## PbSiSe3 (#12)
r2SCAN+rVV10 results
b-axis electron effective mass: 0.32 m_e
electron effective mass along a direction 17° from [100]: 0.38 m_e
effective electron mass at 17° to the ab-plane normal: 0.64 m_e

## CaAgF6 (#2)
r2SCAN results
effective mass of electrons at an angle of 10° to [111]: 5.1 m_e
effective mass of electrons at an angle of 7° to [01−1]: 6.7 m_e
electron effective mass along a direction 21° from [100]: 48 m_e

## KAsP2S6 (P21)
r2SCAN+rVV10 results
b-axis electron effective mass: 1.0 m_e
electron effective mass perpendicular to the bc plane: 4.4 m_e
effective electron mass in the c direction: 35 m_e

## Mn3(PO4)2 (#14)
r2SCAN+U results
b-axis electron effective mass: 0.46 m_e
electron effective mass in a direction tilted 11 degrees from the c axis: 0.48 m_e
effective mass of conduction electrons along a direction inclined 11° to the reciprocal lattice vector a*: 0.48 m_e

## C18H6S3 (#4)
r2SCAN+rVV10 results
effective mass of conduction electrons along a direction inclined 15° to the reciprocal lattice vector a*: 7.2 m_e
b-axis electron effective mass: 9.9 m_e
electron effective mass in a direction tilted 15 degrees from the c axis: 19 m_e

## TlHg5Cl11 (#12)
r2SCAN+rVV10 results
effective electron mass at 8° to the ab-plane normal: 0.33 m_e
b-axis electron effective mass: 0.88 m_e
electron effective mass along a direction 8° from [100]: 1.3 m_e

## TlSrGaF6 (#149)
r2SCAN results
electron eff. mass (ab plane): 0.84 m_e
effective electron mass in the c direction: 0.73 m_e

## BaCa2As2 (P-3m1)
r2SCAN+rVV10 results
electron eff. mass (ab plane): 0.53 m_e
effective electron mass in the c direction: 0.85 m_e

## ZnSnTeO6 (#150)
r2SCAN results
electron eff. mass (ab plane): 0.26 m_e
effective electron mass in the c direction: 0.30 m_e

## Ba(NH3)2(BH4)2 (#30)
r2SCAN+rVV10 results
b-axis electron effective mass: 0.59 m_e
effective electron mass in the a direction: 0.67 m_e
effective electron mass in the c direction: 0.69 m_e

## K2BaBiH (P4/mmm)
r2SCAN+rVV10 results
electron eff. mass (ab plane): 0.45 m_e
effective electron mass in the c direction: 0.40 m_e

## Ba4As2O (#64)
r2SCAN+rVV10 results
effective electron mass in the a direction: 0.26 m_e
effective electron mass in the c direction: 0.27 m_e
b-axis electron effective mass: 1.2 m_e

## Rb3UPu2S6 (C2/m)
r2SCAN+rVV10 results
effective electron mass in the a direction: 3.2 m_e
b-axis electron effective mass: 7.0 m_e

## NaLiMn2Br6 (#146)
r2SCAN+U+rVV10 results
electron eff. mass (ab plane): 1.8 m_e
effective electron mass in the c direction: 1.7 m_e

## Cs3LaNd2Se6 (#12)
r2SCAN+rVV10 results
b-axis electron effective mass: 0.48 m_e
effective electron mass in the a direction: 0.49 m_e
out-of-plane (⊥ ab) electron effective mass m*: 0.61 m_e

## Ba4SnSb4 (#137)
r2SCAN+rVV10 results
electron eff. mass (ab plane): 0.46 m_e
effective electron mass in the c direction: 1.8 m_e

## Li2Cr(PO4)2 (#9)
r2SCAN+U results
b-axis electron effective mass: 1.2 m_e

## Nb2Ni3Se8 (#55)
r2SCAN results
effective electron mass in the a direction: 0.36 m_e
b-axis electron effective mass: 0.78 m_e
effective electron mass in the c direction: 0.98 m_e

## Cs3KCd2Pb2 (#6)
r2SCAN results
b-axis electron effective mass: 0.47 m_e
effective mass of electrons at an angle of 11° to [10−1]: 0.73 m_e
effective mass of electrons at an angle of 7° to [101]: 2.1 m_e

## PbHgCdF6 (#163)
r2SCAN results
electron eff. mass (ab plane): 0.75 m_e
effective electron mass in the c direction: 0.95 m_e

## SrGaWO5 (#15)
r2SCAN+U results
electron effective mass in a direction tilted 6 degrees from the c axis: 1.6 m_e
effective mass of conduction electrons along a direction inclined 6° to the reciprocal lattice vector a*: 3.2 m_e
b-axis electron effective mass: 4.3 m_e

## Na5InBr6 (#12)
r2SCAN+rVV10 results
b-axis electron effective mass: 0.52 m_e
electron effective mass along a direction 3° from [100]: 0.53 m_e
effective electron mass at 3° to the ab-plane normal: 3.8 m_e

## KSrInCl6 (#163)
r2SCAN+rVV10 results
electron eff. mass (ab plane): 0.98 m_e
effective electron mass in the c direction: 1.2 m_e

## Np3CmO8 (#166)
r2SCAN results
electron eff. mass (ab plane): 4.2 m_e
effective electron mass in the c direction: 5.3 m_e

## C11H12NO5P (P21)
r2SCAN+rVV10 results
b-axis electron effective mass: 2.4 m_e
electron effective mass along a direction 7° from [100]: 6.0 m_e
effective electron mass at 7° to the ab-plane normal: 22 m_e

## Ta2VSe2S4 (Cm)
r2SCAN+rVV10 results
effective electron mass in the a direction: 2.1 m_e
b-axis electron effective mass: 5.6 m_e

## C10H15NO3 (#4)
r2SCAN+rVV10 results
effective electron mass in the c direction: 2.9 m_e
b-axis electron effective mass: 5.5 m_e
electron effective mass perpendicular to the bc plane: 8.3 m_e

## C17H16O (#4)
r2SCAN+rVV10 results
b-axis electron effective mass: 2.2 m_e
electron effective mass along a direction 2° from [100]: 2.5 m_e
effective electron mass at 2° to the ab-plane normal: 16 m_e

## Ca2GaNbO6 (#12)
r2SCAN results
b-axis electron effective mass: 1.1 m_e
effective mass of electrons at an angle of 10° to [10−1]: 1.4 m_e
effective mass of electrons at an angle of 25° to [101]: 1.9 m_e

## ScInSe3 (#36)
r2SCAN+rVV10 results
effective electron mass in the c direction: 0.25 m_e
effective electron mass in the a direction: 0.51 m_e

## Ti2(SO4)3 (#2)
r2SCAN+U results
effective mass of electrons at an angle of 9° to [1−1−1]: 7.4 m_e
effective mass of electrons at an angle of 5° to [01−1]: 13 m_e
electron effective mass along a direction 3° from [100]: 37 m_e

## C14H18N3OP (#36)
r2SCAN+rVV10 results
b-axis electron effective mass: 1.2 m_e
effective electron mass in the a direction: 1.3 m_e
effective electron mass in the c direction: 2.0 m_e